crystal & space group & theory & result \\
\hline
PdPtSi$_{2}$ & Pmn2$_{1}$ & DFT (LDA) & conventional cell volume 116.4 Å³; number of atoms in the cell 8; volume per atom 14.55 Å³ \\
Mn$_{6}$SiBC$_{2}$ & Pmma & DFT (r2SCAN) & conventional cell volume (20 atoms) 205.4 Å³ \\
Y$_{3}$RuP$_{4}$O$_{16}$ & P1 & HSEsol & conventional cell volume 261.8 Å³; number of atoms in the cell 24 \\
ZnPbSeTe & P3m1 & DFT-PBEsol & conventional cell volume 126.1 Å³; number of formula units Z 1 \\